Computed values

monoclinic Nb3Si4Y2 (space group P2_1/c, No. 14); r²SCAN; states at the Fermi level 0.47 per eV per atom
tetragonal Al2BaMg9 (space group I4_1/amd, No. 141); r²SCAN; states at the Fermi level 0.46 per eV per atom